Computed values

According to r2SCAN, rhombohedral SmCo₁₂B₆ (R3̄m) has a net non-4f magnetic moment of 9.58 μB per formula unit, a non-4f contribution to the magnetisation of 0.60 T and a percent spin polarization at the Fermi level excluding 4f moments of -28.